First-principles data

At the HSE06, without spin-orbit coupling level, CaB2C6 (space group Fmm2) shows a computed band gap in the photodiode of 1.02 eV.

At the HSE06, with r²SCAN's spin-orbit correction level, Ag2MgGeTe4 (space group I-4) (wavelength: 780, thickness: 2000, diameter: 20, bias: 3, gap: HSE06, bands: hse06) shows a computed band gap in the photodiode of 0.95 eV.

At the HSE06, with r²SCAN's spin-orbit correction level, ScWN3 (space group R-3) (wavelength: 355, thickness: 2000, diameter: 80, bias: 5, gap: HSE06, bands: semilocal) shows a computed band gap in the photodiode of 2.74 eV.

According to HSE06, with r²SCAN's spin-orbit correction, ZrW2O8 (space group C2/m) (wavelength: 193, thickness: 1200, diameter: 40, bias: 3, gap: HSE06, bands: semilocal) has a computed band gap in the photodiode of 4.64 eV.

At the HSE06, with r²SCAN's spin-orbit correction level, Ge4SiSe6 (space group Cc) shows a computed band gap in the photodiode of 1.71 eV.